Task: estimate the DFT-r2SCAN result for Ti3Ru4Al (I4/mmm) (remark: metallic, and in good metals electrons carry most of the heat).
Answer: B/G ratio 1.99, P-wave velocity VP 6.72 km/s, transverse elastic wave velocity vt 3.69 km/s, average sound speed v_avg 4.11 km/s, TD 507 K and κL,min 1.3 W/m·K

Task: estimate the r2SCAN+rVV10 with HSE06 band edges result for InAs(100) [F-43m]/GaSb(100) [F-43m], lattice match 2 (remark: this method missed its lab check).
Answer: ΔEc (InAs relative to GaSb) -0.89 eV
In the lab, the interface of GaSb with InAs shows a conduction band offset of 0.92 eV (in size).

Q: What does DFT-r2SCAN give for Nb2Co2AlBi (I-42d, No. 122)?
A: The principal component of the electric field gradient at the niobium site is -4.13 ×10²¹ V/m², the asymmetry parameter of the electric field gradient at Nb is 0.88, the magnitude of the Nb quadrupole coupling constant is 31.9 MHz, the Nb NQR frequency ν_NQR (highest line) is 4.98 MHz, the principal component of the electric field gradient at the cobalt site is 4.55 ×10²¹ V/m² and the asymmetry parameter of the electric field gradient at Co is 0.95.

Q: What does r2SCAN+rVV10 give for (C3H5ON2)(NO3) (Cc, No. 9)?
A: The valence-band hole effective mass at an angle of 14° to the reciprocal axis c* is 2.6 mₑ and the m* of holes at 14° from the a-axis is 19 mₑ.

Q: What does r2SCAN+rVV10 give for Cs6Au3Br2Cl (C2/m, No. 12)?
A: The avg. Bader charge (Cs) is 0.81 e, the avg. Bader charge (Au) is -0.78 e, the avg. Bader charge (Br) is -0.83 e and the avg. Bader charge (Cl) is -0.85 e.

Task: estimate the r2SCAN shifted to the HSE06 gap result for HoSF (P4/nmm, No. 129).
Answer: static index of refraction (electronic only) 2.31, optical dielectric constant 5.36, n(589 nm) 2.42, optical anisotropy Δn in the long-wavelength limit 0.188, Δn at 589 nm 0.244 and threshold energy for direct absorption of 1 per micrometer 2.66 eV

Task: estimate the r2SCAN+U result for Ca2Mo3O8 (P-1, No. 2).
Answer: formation energy relative to the convex hull 46 meV atom⁻¹ and crystallographic density Dx 4.72 g/cc

Task: estimate the DFT-r2SCAN result for LaNiAu (C2/m, No. 12).
Answer: E_form -0.57 eV atom⁻¹

Q: What does PET-OMat-S (machine-learned potential) give for V2Cr2GaSnC2 (P3m1, No. 156) (1/1 SL)?
A: The incompressibility is 141 GPa.

Task: estimate the r2SCAN+rVV10 result for Sr6AsP2Cl3 (C2/m, No. 12).
Answer: formation energy relative to the convex hull 16 meV atom⁻¹, E_coh 4.13 eV atom⁻¹ and crystallographic density Dx 3.56 g/cc

Q: What does SG4 give for TaCu3 (P63/mmc, No. 194)?
A: The mean density of states in a window of roughly ±0.2 eV centred on EF is 0.803 states/eV per atom.

Task: estimate the r2SCAN+rVV10 with HSE06 band edges result for the Cd vacancy (VCd) in MgCd2Te3 (Cc, No. 9) (Wyck. 4a, frac. coords. 0.0 0.25 0.5) (remark: further charges may be stable).
Answer: number of unpaired electrons in the +2 charge state 0.00, number of unpaired electrons in the 0 charge state 0.00, number of unpaired electrons in the -1 charge state 1 and number of unpaired electrons in the -2 charge state 0.00

Task: estimate the DFT-HSE06 result for interstitial H in BaTiO3 (C2221) (remark: further charges may be stable).
Answer: (+/0) charge transition level above the VBM 3.51 eV and (+/0) charge transition level below the CBM 0.09 eV

Q: What does PET-OMat-S (machine-learned potential) give for MoCo2 (I41/amd, No. 141)?
A: The incompressibility is 223 GPa.

Task: estimate the DFT-r2SCAN result for Pd4Te3Se2 (C2/m, No. 12).
Answer: shortest Pd–Se distance 2.54 Å and shortest Pd–Te distance 2.64 Å

Q: What does DFT-r2SCAN give for Zr4GaGe3 (Pm)?
A: The R at λ = 450 nm is 45 %, the R at λ = 550 nm is 46 %, the R at λ = 633 nm is 49 % and the R at λ = 650 nm is 50 %.